{"formula": "CaLa12Ni6", "sg": "Im-3", "xc": "r2SCAN", "5d orbital population per La atom (occupied states)": 2.3, "EF-referenced center of mass of the occupied La 5d partial DOS [eV]": -1.44, "4f orbital population per La atom (occupied states)": 0.1, "EF-referenced center of mass of the occupied La 4f partial DOS [eV]": -1.42, "3d orbital population per Ni atom (occupied states)": 8.8, "EF-referenced center of mass of the occupied Ni 3d partial DOS [eV]": -2.11}
{"formula": "Ti4NSe5", "sg": "C2/m", "xc": "r2SCAN", "3d orbital population per Ti atom (occupied states)": 2.6, "EF-referenced center of mass of the occupied Ti 3d partial DOS [eV]": -2.51, "2p orbital population per N atom (occupied states)": 4.2, "EF-referenced center of mass of the occupied N 2p partial DOS [eV]": -5.11, "4p orbital population per Se atom (occupied states)": 4.4, "EF-referenced center of mass of the occupied Se 4p partial DOS [eV]": -3.08}
{"formula": "Cu6AgSn", "sg": "P-6m2", "xc": "r2SCAN", "3d orbital population per Cu atom (occupied states)": 9.8, "EF-referenced center of mass of the occupied Cu 3d partial DOS [eV]": -3.16, "4d orbital population per Ag atom (occupied states)": 9.8, "EF-referenced center of mass of the occupied Ag 4d partial DOS [eV]": -5.33, "5s orbital population per Sn atom (occupied states)": 1.5, "EF-referenced center of mass of the occupied Sn 5s partial DOS [eV]": -8.33}
{"formula": "KMgCoH6", "sg": "P312", "xc": "r2SCAN", "3p orbital population per K atom (occupied states)": 6.0, "centroid of the occupied K 3p PDOS (E_VBM = 0) [eV]": -13.24, "3d orbital population per Co atom (occupied states)": 8.0, "centroid of the occupied Co 3d PDOS (E_VBM = 0) [eV]": -0.72, "1s orbital population per H atom (occupied states)": 1.4, "centroid of the occupied H 1s PDOS (E_VBM = 0) [eV]": -2.78}
{"formula": "C18H18N4O10S2", "sg": "P-1", "xc": "r2SCAN+rVV10", "2p orbital population per C atom (occupied states)": 2.8, "centroid of the occupied C 2p PDOS (E_VBM = 0) [eV]": -4.25, "1s orbital population per H atom (occupied states)": 0.6, "centroid of the occupied H 1s PDOS (E_VBM = 0) [eV]": -5.87, "2p orbital population per O atom (occupied states)": 4.7, "centroid of the occupied O 2p PDOS (E_VBM = 0) [eV]": -2.80}
{"formula": "CuZnAs2O7", "sg": "P21/c", "xc": "r2SCAN+U", "4p orbital population per As atom (occupied states)": 1.2, "centroid of the occupied As 4p PDOS (E_VBM = 0) [eV]": -5.09, "2p orbital population per O atom (occupied states)": 5.1, "centroid of the occupied O 2p PDOS (E_VBM = 0) [eV]": -2.78}
{"formula": "TmCuAs2", "sg": "P4/nmm", "xc": "r2SCAN", "5d orbital population per Tm atom (occupied states)": 2.2, "3d orbital population per Cu atom (occupied states)": 9.7, "EF-referenced center of mass of the occupied Cu 3d partial DOS [eV]": -3.05, "4s orbital population per As atom (occupied states)": 1.6, "EF-referenced center of mass of the occupied As 4s partial DOS [eV]": -11.16, "4p orbital population per As atom (occupied states)": 3.7}
{"formula": "MnPtGa", "sg": "P-6m2", "xc": "r2SCAN", "3d orbital population per Mn atom (occupied states)": 5.5, "EF-referenced center of mass of the occupied Mn 3d partial DOS [eV]": -3.26, "5d orbital population per Pt atom (occupied states)": 9.0, "EF-referenced center of mass of the occupied Pt 5d partial DOS [eV]": -3.92, "4s orbital population per Ga atom (occupied states)": 1.3, "EF-referenced center of mass of the occupied Ga 4s partial DOS [eV]": -7.23}
{"formula": "CsAsTeO6", "sg": "P312", "xc": "r2SCAN", "5s orbital population per Te atom (occupied states)": 0.8, "centroid of the occupied Te 5s PDOS (E_VBM = 0) [eV]": -9.24, "5p orbital population per Te atom (occupied states)": 1.3, "centroid of the occupied Te 5p PDOS (E_VBM = 0) [eV]": -4.78, "2p orbital population per O atom (occupied states)": 5.0, "centroid of the occupied O 2p PDOS (E_VBM = 0) [eV]": -1.94}
{"formula": "Y6MnS8", "sg": "Fm-3m", "xc": "r2SCAN", "4d orbital population per Y atom (occupied states)": 2.1, "3d orbital population per Mn atom (occupied states)": 5.3, "EF-referenced center of mass of the occupied Mn 3d partial DOS [eV]": -4.30, "3p orbital population per S atom (occupied states)": 4.7, "EF-referenced center of mass of the occupied S 3p partial DOS [eV]": -4.99}
{"formula": "Au3Sn4As", "sg": "Cmmm", "xc": "r2SCAN", "4s orbital population per As atom (occupied states)": 1.7, "EF-referenced center of mass of the occupied As 4s partial DOS [eV]": -10.84, "4p orbital population per As atom (occupied states)": 3.5, "EF-referenced center of mass of the occupied As 4p partial DOS [eV]": -3.37}
{"formula": "Sr2CeRhO6", "sg": "P21/c", "xc": "r2SCAN", "5d orbital population per Ce atom (occupied states)": 1.6, "centroid of the occupied Ce 5d PDOS (E_VBM = 0) [eV]": -3.77, "4f orbital population per Ce atom (occupied states)": 1.0, "centroid of the occupied Ce 4f PDOS (E_VBM = 0) [eV]": -2.26, "4d orbital population per Rh atom (occupied states)": 6.9, "centroid of the occupied Rh 4d PDOS (E_VBM = 0) [eV]": -3.43}
{"formula": "Cu6Ga6Sn", "sg": "Immm", "xc": "r2SCAN", "5s orbital population per Sn atom (occupied states)": 1.6, "EF-referenced center of mass of the occupied Sn 5s partial DOS [eV]": -5.97, "5p orbital population per Sn atom (occupied states)": 2.2, "EF-referenced center of mass of the occupied Sn 5p partial DOS [eV]": -4.56}
{"formula": "Hf2Zr3In", "sg": "Pmc21", "xc": "r2SCAN", "5p orbital population per In atom (occupied states)": 2.4, "EF-referenced center of mass of the occupied In 5p partial DOS [eV]": -2.54}
{"formula": "Cr4AsP3", "sg": "Pmm2", "xc": "r2SCAN", "3d orbital population per Cr atom (occupied states)": 5.0, "EF-referenced center of mass of the occupied Cr 3d partial DOS [eV]": -2.57, "4s orbital population per As atom (occupied states)": 1.6, "EF-referenced center of mass of the occupied As 4s partial DOS [eV]": -11.51, "4p orbital population per As atom (occupied states)": 3.8, "EF-referenced center of mass of the occupied As 4p partial DOS [eV]": -3.56}
{"formula": "CsCaVO4", "sg": "P21/m", "xc": "r2SCAN", "5p orbital population per Cs atom (occupied states)": 5.9, "centroid of the occupied Cs 5p PDOS (E_VBM = 0) [eV]": -6.16, "3d orbital population per V atom (occupied states)": 3.0, "centroid of the occupied V 3d PDOS (E_VBM = 0) [eV]": -2.46, "2p orbital population per O atom (occupied states)": 5.0, "centroid of the occupied O 2p PDOS (E_VBM = 0) [eV]": -1.39}
{"formula": "SrMgRh", "sg": "P-62m", "xc": "r2SCAN", "4d orbital population per Rh atom (occupied states)": 9.1, "EF-referenced center of mass of the occupied Rh 4d partial DOS [eV]": -1.56}
{"formula": "K2LiLuCl6", "sg": "Fm-3m", "xc": "r2SCAN+rVV10", "3p orbital population per K atom (occupied states)": 6.0, "centroid of the occupied K 3p PDOS (E_VBM = 0) [eV]": -11.70, "5d orbital population per Lu atom (occupied states)": 1.8, "4f orbital population per Lu atom (occupied states)": 14, "centroid of the occupied Lu 4f PDOS (E_VBM = 0) [eV]": -2.50, "3p orbital population per Cl atom (occupied states)": 5.6}
{"formula": "DyZn2", "sg": "Imma", "xc": "r2SCAN", "5d orbital population per Dy atom (occupied states)": 2.7, "EF-referenced center of mass of the occupied Dy 5d partial DOS [eV]": -1.93, "3d orbital population per Zn atom (occupied states)": 9.9, "EF-referenced center of mass of the occupied Zn 3d partial DOS [eV]": -7.24}
{"formula": "K3YPu2Te6", "sg": "C2/m", "xc": "r2SCAN+rVV10", "5s orbital population per Te atom (occupied states)": 1.7, "centroid of the occupied Te 5s PDOS (E_VBM = 0) [eV]": -10.19, "5p orbital population per Te atom (occupied states)": 4.7, "centroid of the occupied Te 5p PDOS (E_VBM = 0) [eV]": -1.79}
{"formula": "Cs2Bi2MnS5", "sg": "Pnma", "xc": "r2SCAN+rVV10", "5p orbital population per Cs atom (occupied states)": 6.0, "centroid of the occupied Cs 5p PDOS (E_VBM = 0) [eV]": -8.05, "6s orbital population per Bi atom (occupied states)": 2.0, "centroid of the occupied Bi 6s PDOS (E_VBM = 0) [eV]": -9.80, "6p orbital population per Bi atom (occupied states)": 2.2, "3d orbital population per Mn atom (occupied states)": 5.4}
{"formula": "C12H14N4O4", "sg": "Fdd2", "xc": "r2SCAN+rVV10", "2p orbital population per C atom (occupied states)": 2.7, "centroid of the occupied C 2p PDOS (E_VBM = 0) [eV]": -4.77, "1s orbital population per H atom (occupied states)": 0.6, "centroid of the occupied H 1s PDOS (E_VBM = 0) [eV]": -5.96, "2p orbital population per O atom (occupied states)": 4.8, "centroid of the occupied O 2p PDOS (E_VBM = 0) [eV]": -3.11}
{"formula": "Y3GeN", "sg": "Cmcm", "xc": "r2SCAN", "2p orbital population per N atom (occupied states)": 4.1, "EF-referenced center of mass of the occupied N 2p partial DOS [eV]": -3.62}
{"formula": "Rb4BaU3O12", "sg": "Im-3m", "xc": "r2SCAN", "5f orbital population per U atom (occupied states)": 2.5, "centroid of the occupied U 5f PDOS (E_VBM = 0) [eV]": -1.82, "2p orbital population per O atom (occupied states)": 4.7, "centroid of the occupied O 2p PDOS (E_VBM = 0) [eV]": -2.00}